First-principles data

Q: What does r2SCAN+DMFT at 600 K with a fixed double counting, paramagnetic, from the conductivity under 0.5 eV give for MnNb (Pm$\bar{3}$m) (double counting: fixed, bands: r2scan, kelvin: 600, wavelength: 5000)?
A: The plasma energy of the conductivity under 0.5 eV by DMFT is 4.95 eV.